{"formula": "ZnMgGeO4", "sg": "#91", "xc": "r2SCAN shifted to the HSE06 gap", "refractive index extrapolated to infinite wavelength": 1.83, "high-frequency relative permittivity": 3.36, "589 nm refractive index": 1.86, "zero-frequency electronic birefringence Δn(0)": 0.002, "optical anisotropy Δn (589 nm)": 0.002, "Abbe coefficient": 44}
{"formula": "YAc2MoO6", "sg": "P21/c", "xc": "r2SCAN+U shifted to the HSE06 gap", "refractive index extrapolated to infinite wavelength": 2.17, "high-frequency relative permittivity": 4.69, "589 nm refractive index": 2.23, "zero-frequency electronic birefringence Δn(0)": 0.021, "optical anisotropy Δn (589 nm)": 0.022, "Abbe coefficient": 24}
{"formula": "Ba4RuRe2O12", "sg": "R-3m", "xc": "r2SCAN shifted to the HSE06 gap", "refractive index extrapolated to infinite wavelength": 3.20, "high-frequency relative permittivity": 10.3, "589 nm refractive index": 2.51, "zero-frequency electronic birefringence Δn(0)": 0.089, "optical anisotropy Δn (589 nm)": 1.264, "E_onset (direct absorption, α = 1/μm) [eV]": 1.13}
{"formula": "SrPuO2I", "sg": "P21/m", "xc": "r2SCAN+rVV10 shifted to the HSE06 gap", "refractive index extrapolated to infinite wavelength": 1.97, "high-frequency relative permittivity": 3.88, "589 nm refractive index": 2.03, "zero-frequency electronic birefringence Δn(0)": 0.056, "optical anisotropy Δn (589 nm)": 0.090, "Abbe coefficient": 17}
{"formula": "ReTeSCl4", "sg": "#82", "xc": "r2SCAN+rVV10 shifted to the HSE06 gap", "refractive index extrapolated to infinite wavelength": 2.30, "high-frequency relative permittivity": 5.30, "589 nm refractive index": 2.46, "zero-frequency electronic birefringence Δn(0)": 0.047, "optical anisotropy Δn (589 nm)": 0.063, "Abbe coefficient": 10}
{"formula": "uzonite (As4S5)", "xc": "r2SCAN+rVV10 shifted to the HSE06 gap", "refractive index extrapolated to infinite wavelength": 2.58, "high-frequency relative permittivity": 6.68, "589 nm refractive index": 2.79, "zero-frequency electronic birefringence Δn(0)": 0.145, "optical anisotropy Δn (589 nm)": 0.175, "E_onset (direct absorption, α = 1/μm) [eV]": 2.81}
{"formula": "KPbYCl6", "sg": "P-31c", "xc": "r2SCAN+rVV10 shifted to the HSE06 gap", "refractive index extrapolated to infinite wavelength": 1.77, "high-frequency relative permittivity": 3.12, "589 nm refractive index": 1.80, "zero-frequency electronic birefringence Δn(0)": 0.052, "optical anisotropy Δn (589 nm)": 0.059, "Abbe coefficient": 29}
{"formula": "MoNbAgO6", "sg": "#163", "xc": "r2SCAN shifted to the HSE06 gap", "refractive index extrapolated to infinite wavelength": 2.59, "high-frequency relative permittivity": 6.72, "589 nm refractive index": 3.00, "zero-frequency electronic birefringence Δn(0)": 0.111, "optical anisotropy Δn (589 nm)": 0.007, "E_onset (direct absorption, α = 1/μm) [eV]": 2.25}
{"formula": "C7H12Cl3NO4", "sg": "P-1", "xc": "r2SCAN+rVV10 shifted to the HSE06 gap", "refractive index extrapolated to infinite wavelength": 1.62, "high-frequency relative permittivity": 2.62, "589 nm refractive index": 1.64, "zero-frequency electronic birefringence Δn(0)": 0.097, "optical anisotropy Δn (589 nm)": 0.103, "Abbe coefficient": 58}
{"formula": "CdLiNa2Cl5", "sg": "#36", "xc": "r2SCAN shifted to the HSE06 gap", "refractive index extrapolated to infinite wavelength": 1.69, "high-frequency relative permittivity": 2.84, "589 nm refractive index": 1.71, "zero-frequency electronic birefringence Δn(0)": 0.016, "optical anisotropy Δn (589 nm)": 0.017, "Abbe coefficient": 41}
{"formula": "PdLaSb", "sg": "#216", "xc": "r2SCAN+rVV10 shifted to the HSE06 gap", "refractive index extrapolated to infinite wavelength": 3.90, "high-frequency relative permittivity": 15.2, "589 nm refractive index": 4.09, "E_onset (direct absorption, α = 1/μm) [eV]": 1.35, "theoretical E_onset − E_g [eV]": 0.74, "E_onset (direct absorption, α = 10/μm) [eV]": 1.55}
{"formula": "Mn3O4", "sg": "#141", "xc": "r2SCAN+U shifted to the HSE06 gap", "refractive index extrapolated to infinite wavelength": 2.16, "high-frequency relative permittivity": 4.65, "589 nm refractive index": 2.27, "zero-frequency electronic birefringence Δn(0)": 0.323, "optical anisotropy Δn (589 nm)": 0.365, "Abbe coefficient": 11, "expt.": "refractive index 2.46, size of the birefringence 0.31 (hausmannite, at 589 nm, uniaxial negative)"}
{"formula": "SiTe2", "sg": "#14", "xc": "r2SCAN+rVV10 shifted to the HSE06 gap", "refractive index extrapolated to infinite wavelength": 2.85, "high-frequency relative permittivity": 8.12, "589 nm refractive index": 3.32, "zero-frequency electronic birefringence Δn(0)": 0.217, "optical anisotropy Δn (589 nm)": 0.507, "E_onset (direct absorption, α = 1/μm) [eV]": 1.87}
{"formula": "CuF2", "sg": "Cmmm", "xc": "r2SCAN shifted to the HSE06 gap", "refractive index extrapolated to infinite wavelength": 1.66, "high-frequency relative permittivity": 2.77, "589 nm refractive index": 1.70, "zero-frequency electronic birefringence Δn(0)": 0.271, "optical anisotropy Δn (589 nm)": 0.305, "Abbe coefficient": 27}
{"formula": "CuBaBr5", "sg": "#15", "xc": "r2SCAN+rVV10 shifted to the HSE06 gap", "refractive index extrapolated to infinite wavelength": 2.94, "high-frequency relative permittivity": 8.67, "589 nm refractive index": 2.43, "zero-frequency electronic birefringence Δn(0)": 1.626, "optical anisotropy Δn (589 nm)": 1.713, "E_onset (direct absorption, α = 1/μm) [eV]": 1.15}
{"formula": "SnGa2BaSe6", "sg": "#15", "xc": "r2SCAN+rVV10 shifted to the HSE06 gap", "refractive index extrapolated to infinite wavelength": 2.61, "high-frequency relative permittivity": 6.83, "589 nm refractive index": 2.90, "zero-frequency electronic birefringence Δn(0)": 0.234, "optical anisotropy Δn (589 nm)": 0.397, "E_onset (direct absorption, α = 1/μm) [eV]": 1.59}